Computed values

We ran r2SCAN on Ag6OsF12 (R-3) and found that its d_NN(Os–F) is 1.90 Å and its d_NN(Ag–F) is 2.20 Å.

We ran r2SCAN on intermetallic NbCuGa (I4/mmm) and found that its d_NN(Cu–Ga) is 2.48 Å and its d_NN(Nb–Ga) is 2.65 Å.